TlYS2 (R-3m)
functional: derived from DFT (r²SCAN)
Eg (r2SCAN starting point of G0W0): 1.77 eV

Fe2TiO5 (Cmcm), start: r²SCAN
functional: DFT (r²SCAN)
Eg (r2SCAN starting point of G0W0): 1.71 eV